DFT results

C4H6N2S2Sn (Pmmn); HSE06+D3; unit cell volume (Z = 2): 425.2 Å³
Zn2Sn2As3Sb (P1); PET-MAD-S 1.6+D3(BJ) (machine-learned potential); unit cell volume: 210.1 Å³; number of formula units Z: 1; volume per atom: 26.26 Å³
cubic AuAlGa (#216); PET-MAD-S 1.6 (machine-learned potential); unit cell volume: 221.4 Å³; number of atoms in the cell: 12
Ca4ZnO5 (R-3m); r2SCAN+rVV10; unit cell volume (hexagonal axes, 30 atoms): 381.9 Å³